Computed values

Q: What does DFT-r2SCAN give for PbSnS<sub>2</sub> (P4/mmm, tetragonal)?
A: The conventional cell volume is 102.6 Å³ and the number of atoms in the cell is 4.

Task: estimate the DFT-r2SCAN result for VFe2Pd6 (C2/m).
Answer: cell volume V (18 atoms) 257.6 Å³ and volume per atom 14.31 Å³

Q: What does DFT-r2SCAN give for LiMg<sub>2</sub>Zr (P4/mmm, tetragonal)?
A: The unit cell volume is 86.00 Å³ and the number of formula units Z is 1.

Task: estimate the DFT-PBEsol result for ordered AlP<sub>0.5</sub>Sb<sub>0.5</sub> (P-4m2, tetragonal).
Answer: cell volume V (4 atoms) 98.26 Å³ and volume per atom 24.56 Å³

Task: estimate the r²SCANh result for NdTiNbO<sub>6</sub> (P2<sub>1</sub>/c, monoclinic).
Answer: unit cell volume (36 atoms) 443.9 Å³

Q: What does DFT-PBE give for In<sub>3</sub>Sn<sub>2</sub> (C2/m, monoclinic)?
A: The unit-cell volume (Z = 2) is 277.5 Å³.

Task: estimate the PET-OMat-S (machine-learned potential) result for Zr2AuGa (P4/mmm).
Answer: unit cell volume (Z = 1) 76.84 Å³

Q: What does DFT-PBEsol give for CuV2S4 (Fd-3m)?
A: The cell volume V (56 atoms) is 900.5 Å³.